DFT results

At the HSE06+SOC level, the Ga<sub>0.125</sub>Al<sub>0.875</sub>P/AlP<sub>0.8125</sub>As<sub>0.1875</sub> interface, pseudomorphic on Al<sub>0.4375</sub>Ga<sub>0.5625</sub>P(110) shows a conduction band discontinuity ΔE<sub>c</sub> (positive if higher in AlP0.8125As0.1875) of -0.079 eV, a valence band discontinuity ΔE<sub>v</sub> (positive if higher in Ga0.125Al0.875P) of -0.111 eV, a calculated E<sub>g</sub>(Ga0.125Al0.875P) of 2.218 eV and a calculated E<sub>g</sub>(AlP0.8125As0.1875) of 2.028 eV.

According to HSE06, Mg<sub>5</sub>ZnO<sub>6</sub> (C2/m) has a high-frequency dielectric constant of 3.18, a refractive index (RI) of 1.78, a Δn of 0.001, a below-bandgap Fresnel reflectance of 0.079 and an electronic polarisability of 11.3 Å³ per formula unit.

According to r²SCAN+rVV10 with HSE06 band edges, the ScRh<sub>3</sub> (100) (Pm-3m)/BaO (100) (Fm-3m) interface (remark: this method failed a lab check: a barrier's change between two metals on one substrate) has an electron injection barrier of 0.299 eV and a hole injection barrier of 2.93 eV.

At the r²SCAN+U+rVV10 level, TlNiInBr6 (P312) shows an electron effective mass m<sub>n</sub>* (density of states) of 5.8 m_0, an electron effective density of states (Nc) at 300 K of 3.5e+20 cm⁻³, an energy offset of the next same-spin conduction band of 0.00 eV, a hole effective mass m<sub>h</sub>* of 0.97 m_0, a hole density-of-states effective mass of 1.5 m_0 and a N<sub>V</sub> (300 K) of 4.7e+19 cm⁻³.

At the r²SCAN+rVV10 level, Cs<sub>3</sub>Tm<sub>2</sub>BiSe<sub>6</sub> (C2/m) shows a cell volume per atom of 32 A^3/atom.

At the r2SCAN level, the O 1s core level of orthorhombic lanthanum tantalate (reference: IrO2, in space group 136) shows a core-level binding energy referenced to the VBM of 527.71 eV, a BE shift of -2.29 eV, an initial-state term of the binding energy shift ΔE<sub>B</sub> of -3.70 eV and a final-state screening contribution to the chemical shift of 1.41 eV.

At the r2SCAN level, La<sub>2</sub>Pt<sub>3</sub>Ge (Fmmm) shows a hyperbolic window width of 0.00 eV and a mean imaginary part of the interband dielectric function from 800 to 2500 nm of 46.

At the r2SCAN level, TiCo<sub>3</sub>B<sub>2</sub> (P6/mmm) shows an interband part of Im ε(ω) at a photon energy of 3 eV of 15 and an interband part of Im ε(ω) at a photon energy of 5 eV of 6.7.

At the r2SCAN level, ScPd2ZnAl2 (P-3m1) shows a ρλ figure of merit along the worst transport axis of 13.7 ×10⁻¹⁶ Ω m².

At the r²SCAN with HSE06 band edges level, Cr on Zn's site in clinopyroxene ZnSiO3 (C2/c) (site 4e at 0 0.77 0.25) shows a zero-phonon line for hole capture in charge state 0 of 3.36 eV, a reorganisation energy λ for hole capture by a centre of charge 0 of 1.26 eV, a mean phonon energy of the q → q + 1 hole-capture transition with q = 0 of 67 meV, a lower bound on the electron–phonon coupling strength (Huang–Rhys S) for hole capture at defect charge 0 of 18.8, a classical activation energy for non-radiative capture of a hole by the defect with charge 0 of 0.88 eV and an emission peak energy for radiative hole capture in charge state 0 of 2.10 eV.

At the PBEsol level, TaIrNiZn (I-4m2) shows an elastic stiffness constant C<sub>13</sub> of 210.8 GPa, an elastic stiffness constant C<sub>33</sub> of 365.4 GPa, an elastic stiffness constant C<sub>44</sub> of 108.1 GPa, a direction-averaged Drude plasma frequency of 1.602 eV, a free-carrier plasma energy in the ab plane of 1.729 eV and a mean ρ<sub>0</sub> × λ over crystal directions of 73.03 10⁻¹⁶ Ω m².

According to r2SCAN, Sc<sub>3</sub>ZrSn<sub>2</sub>C<sub>2</sub> (P3m1) (remark: metallic, and in good metals electrons carry most of the heat) has a Pugh's ductility index (B/G) of 1.46, a v<sub>l</sub> of 6.12 km/s, a sound velocity v<sub>T</sub> (shear mode) of 3.66 km/s, a v<sub>m</sub> of 4.05 km/s, a Debye temperature T<sub>D</sub> of 458 K and a κ<sub>ph</sub>,min of 1.1 W/(m K).

At the r2SCAN level, La<sub>2</sub>Ir<sub>4</sub>GaGe<sub>3</sub> (P-4m2) shows a shear modulus of 48.4 GPa, a Young's modulus of 132 GPa, a Poisson's ratio of 0.36, a ρ of 11.8 g/cm3, a hydrostatic bulk modulus of 159 GPa and a universal anisotropy index (5G_V/G<sub>R</sub> + K<sub>V</sub>/K<sub>R</sub> − 6) of 0.29.

According to r2SCAN, Er<sub>2</sub>AlSi<sub>2</sub> (Immm) (remark: 4f levels left out) has a calculated band-gap energy of 0.0 eV.

At the r2SCAN level, ScZr<sub>14</sub>Ti (Amm2) shows a magnetization M of 0.0 μB per atom.

According to r2SCAN, NiIr<sub>2</sub>Pd (R-3m) has a ρλ figure of merit along the worst transport axis of 5.82 ×10⁻¹⁶ Ω m² and a current spin polarization of 3 %.

At the r²SCAN+rVV10 level, C<sub>6</sub>Br<sub>2</sub>F<sub>4</sub> (P2<sub>1</sub>/c) shows an average Bader volume of C of 8.7 Å3, an average Bader volume of Br of 34.3 Å3 and an average Bader volume of F of 15.2 Å3.

At the HSE06 level, yttrium niobate (P2/c) ([100] axis strained uniaxially by -1.2%) shows a frequency of the lowest Γ-point optical mode (negative values denote imaginary frequencies) of 134.2 cm-1.

According to rVV10, a sheet of W<sub>2</sub>O<sub>3</sub>I<sub>4</sub> (C2/m) (1L nanosheet) has an electron work function of 4.9 eV.

According to r2SCAN, Ca<sub>2</sub>ZrNbN<sub>4</sub> (P2/m) has a calculated band-gap energy of 0.0 eV.

At the HLE17 level, B11 TiAg ([110] axis strained uniaxially by +0.8%) shows a mean density of states in a window of roughly ±0.2 eV centred on E<sub>F</sub> of 0.772 states/eV per atom.

According to r2SCAN, Fe<sub>2</sub>SnP (Pmmn) has a relative change in magnetic moment per unit volumetric strain, (dM/M)/(dV/V) of 2.04 and a hydrostatic bulk modulus of 91.1 GPa.

At the HSE06 level, SnTaNbS6 (Cm) shows a calculated band-gap energy of 0.7 eV.

At the r²SCAN+rVV10 level, RbNaCdCl<sub>4</sub> (P2<sub>1</sub>/m) shows a splitting of the top two valence bands of 0.00 eV.